Calculated properties

compound; space group; case; theory; remark; formation energy with Fermi level in mid gap [eV]
orthorhombic Ba2YGaTe5; Cmc21; K_Ba defect, site 4a at 0 0.13 0.36, in the growth that favours it most; r2SCAN+rVV10 with HSE06 band edges; further charges may be stable; 0.55
Ba2MgBi2; Cmc21; Bi vacancy, site 4a at 0 0.44 0.79, in the growth that favours it most; r2SCAN+rVV10 with HSE06 band edges; -; 1.22